Computed values

Fe₈As in I4/mmm
functional: r2SCAN + SOC
spin magnetization: 2.28 T